- MoIBr3 (space group C2/m, #12): r2SCAN+U+rVV10 magnitude of m_s(Mo) with SOC 2.01 μB, magnitude of m_s(I) with SOC 0.16 μB, total spin magnetization with SOC 2.04 μB per formula unit
- Pb2CeMnO6 (space group C2/m): r2SCAN+U magnitude of m_s(Mn) with SOC 2.62 μB
- NaNpOsO6 (space group P-31c, #163): DFT-r2SCAN magnitude of m_s(Np) with SOC 1.20 μB, magnitude of m_s(Os) with SOC 1.16 μB
- Li4YOsO6 (space group C2, #5): DFT-r2SCAN magnitude of m_s(Os) with SOC 1.34 μB
- Zn2FeSbO6 (space group P21/m): r2SCAN+U magnitude of m_s(Fe) with SOC 4.01 μB
- K2Fe2NpO6 (space group Cm, #8): r2SCAN+U magnitude of m_s(Fe) with SOC 3.46 μB, magnitude of m_s(Np) with SOC 1.05 μB
- LiAm5Se8 (space group I-4, #82): DFT-r2SCAN magnitude of m_s(Am) with SOC 5.84 μB, magnitude of m_s(Se) with SOC 0.19 μB, total spin magnetization with SOC 29.29 μB per formula unit
- Cs2YPuO6 (space group Fm-3m): DFT-r2SCAN magnitude of m_s(Pu) with SOC 1.11 μB
- Rb3CrPu2Se6 (space group C2/m): r2SCAN+rVV10 magnitude of m_s(Cr) with SOC 3.14 μB, magnitude of m_s(Pu) with SOC 4.62 μB, total spin magnetization with SOC 12.70 μB per formula unit
- BaNiNpSe3 (space group Cmcm, #63): r2SCAN+rVV10 magnitude of m_s(Ni) with SOC 0.64 μB, magnitude of m_s(Np) with SOC 3.30 μB, total spin magnetization with SOC 2.88 μB per formula unit
- Sr2PtRhO6 (space group C2/m, #12): DFT-r2SCAN magnitude of m_s(Rh) with SOC 0.47 μB
- Sc2PuCl6 (space group C2/m): r2SCAN+rVV10 magnitude of m_s(Sc) with SOC 0.48 μB, magnitude of m_s(Pu) with SOC 4.99 μB
- CsUTeO6 (space group Imma, #74): DFT-r2SCAN magnitude of m_s(U) with SOC 0.82 μB
- LiAg2PuO4 (space group P2/m, #10): r2SCAN+U magnitude of m_s(Pu) with SOC 2.53 μB
- Bi2CoO6 (space group P42/mnm): r2SCAN+U magnitude of m_s(Co) with SOC 2.60 μB
- TlCaFeBr5 (space group C2/c, #15): r2SCAN+U+rVV10 magnitude of m_s(Fe) with SOC 3.56 μB
- Np2O(PO4)2 (space group Cmce, #64): DFT-r2SCAN magnitude of m_s(Np) with SOC 2.35 μB, total spin magnetization with SOC 5.72 μB per formula unit
- EuAu2In4 (space group Pnma): DFT-r2SCAN magnitude of m_s(Eu) with SOC 6.82 μB
- LaGa4Am3O12 (space group Pm, #6): DFT-r2SCAN magnitude of m_s(Am) with SOC 5.29 μB, total spin magnetization with SOC 17.50 μB per formula unit
- SrUS2F (space group P4/nmm, #129): DFT-r2SCAN magnitude of m_s(U) with SOC 2.11 μB
- AuCrGeS3 (space group Cmcm, #63): DFT-r2SCAN magnitude of m_s(Cr) with SOC 2.73 μB
- CsHg2Np3Cl12 (space group C2/m, #12): r2SCAN+U magnitude of m_s(Hg) with SOC 0.14 μB, total spin magnetization with SOC 9.63 μB per formula unit
- Cu6CmO8Cl (space group Fm-3m, #225): DFT-r2SCAN magnitude of the Cm spin magnetic moment with spin-orbit coupling 5.74 μB, total spin magnetization with SOC 6.82 μB per formula unit
- BaSrPuN3 (space group C2/c, #15): DFT-r2SCAN magnitude of m_s(Pu) with SOC 2.70 μB, magnitude of m_s(N) with SOC 0.16 μB, total spin magnetization with SOC 2.87 μB per formula unit